{"formula": "tetragonal Al2 Ba6 Se9", "sg": "I4/m, no. 87", "xc": "r2SCAN+rVV10", "conventional cell volume (Z = 2) [Å³]": 1070}
{"formula": "HfZr2NbO8", "sg": "C222", "xc": "SevenNet-0 (machine-learned potential)", "unit cell volume (Z = 2) [Å³]": 346.6, "volume per atom [Å³]": 14.44}